orthorhombic NiCoFe2 (Pmmm, orthorhombic) was studied in EAM (force field), where its cell volume (4 atoms) equals 45.48 Å³ and its volume per atom equals 11.37 Å³. Within BEEF-vdW, PbSeS (Ima2) is found to have a cell volume of 320.3 Å³ and a number of formula units Z of 4. ilmenite-type ZnTiO3 (R-3) was studied in r²SCAN+rVV10, where its cell volume (hexagonal axes) equals 306.3 Å³ and its number of atoms in the cell equals 30. Within r²SCAN+U, Fe2As2O7 (P1) is found to have a cell volume of 135.8 Å³, a number of atoms in the cell of 11 and a volume per atom of 12.35 Å³.